r²SCAN gives LuNiGe3 (lutetium nickel germanide) [#65] a total magnetic moment of 0.00 μB/formula unit.